* monoclinic Rb₄MgO₃ (P2₁/c): r2SCAN+rVV10 computed E_g (direct) 2.02 eV
* rhombohedral AuScSe₂ (R-3m): HSE06 computed E_g (direct) 2.22 eV, computed E_g^SOC 1.34 eV, computed direct band gap with SOC 2.07 eV
* cubic Ba₃Bi₄ (P2₁3): HSE06 computed E_g (direct) 0.97 eV
* rhombohedral Li₃SrNbN₃ (R-3): HSE06 computed E_g (direct) 3.25 eV, computed E_g^SOC 3.23 eV
* ZnMnTeO6 (P321): r2SCAN+U computed E_g (direct) 2.41 eV
* monoclinic RbErP₂O₇ (P2₁/c): HSE06 (remark: 4f levels left out) computed E_g (direct) 6.94 eV
* TiSi2O6 (C2/c): HSE06 computed E_g (direct) 5.25 eV
* orthorhombic RaCuO₂ (Cmcm): HSE06 computed E_g (direct) 3.14 eV, computed E_g^SOC 2.79 eV
* monoclinic ordered Mg₀.₈Zn₀.₂O (C2/m): GW (G0W0@r2SCAN) computed E_g (direct) 7.01 eV, VBM quasiparticle weight Z 0.80, quasiparticle renormalization factor Z at the CBM 0.85, computed E_g^SOC 6.48 eV, computed direct band gap with SOC 7.01 eV
* monoclinic Ca₂PuHfN₄ (P2/m): HSE06 computed E_g (direct) 1.10 eV
* triclinic C₂₈H₁₄F₁₀N₄ (P-1): r2SCAN+rVV10 computed E_g (direct) 2.26 eV
* monoclinic NbIrSe₄ (Cm): HSE06 computed E_g (direct) 0.82 eV, computed E_g^SOC 0.58 eV, computed direct band gap with SOC 0.74 eV
* trigonal KUTaS₆ (P312): HSE06 computed E_g (direct) 1.78 eV, computed E_g^SOC 1.52 eV, computed direct band gap with SOC 1.52 eV
* triclinic C₁₄H₈Cl₂N₂O₄ (P-1): HSE06 computed E_g (direct) 2.24 eV, computed E_g^SOC 2.20 eV
* triclinic Ni₂V₃W(PO₄)₆ (P1): HSE06 computed E_g (direct) 2.17 eV
* Na2Gd2MgSi4O12F2 (P21/c): HSE06 computed E_g (direct) 6.91 eV